Within GGA-PBEsol, ScInY2N4 (space group Cm) is found to have a lowest optical phonon at the zone centre (negative if imaginary) of 106.8 cm⁻¹.
ZrTa5Pt2 (space group P-4m2) was studied in GGA-PBEsol, where its lowest optical phonon at the zone centre (negative if imaginary) equals 76.54 cm⁻¹, its resistivity from phonons at 300 K (in the basal plane) equals 123.7 μΩ cm, its resistivity from phonons at 300 K (along c) equals 83.70 μΩ cm, its electron-phonon coupling constant λ equals 0.671 and its electrons' mean free path at 300 K equals 3.231 nm.
Within r²SCAN, orthorhombic SrRu2Ge3 (space group Cmcm) is found to have an absorption of a small sphere in water (400 to 700 nm) of 20 μm²/μm³ and an absorption of a small sphere in water (700 to 1350 nm) of 7.3 μm²/μm³.
Within r²SCAN, SrGe(AsO4)2 (space group C2/m) is found to have a gap slope with pressure of 56.0 meV/GPa, a theoretical gap slope with log volume of -3.61 eV, a theoretical least direct gap slope with log volume of -2.63 eV and a hydrostatic bulk modulus of 64.4 GPa.
Within r²SCAN, RaGaAlO4 (space group P321) is found to have an energy above hull of 6 meV/atom, a cohesive energy of 5.59 eV/atom, a density of 5.75 g/cm³ and a formation energy with spin-orbit coupling of -2.842 eV/atom.
the triclinic hafnium titanate(010) surface (space group P-1) (outermost layer O, subsurface O and Ti) was studied in r²SCAN, where its surface energy equals 1.54 J/m².
monoclinic Na3RhO4 (space group P2/c) was studied in r²SCAN, where its mean Bader basin volume (Na) equals 7.8 Å³, its mean Bader basin volume (Rh) equals 10.7 Å³ and its mean Bader basin volume (O) equals 14.5 Å³.
a face-centered cubic Ag(100) contact to tetragonal InPS4(100) was studied in r2SCAN+rVV10 with HSE06 band edges (remark: this method failed a lab check: a barrier's change between two metals on one substrate), where its electron barrier equals 1.73 eV and its hole barrier equals 1.74 eV.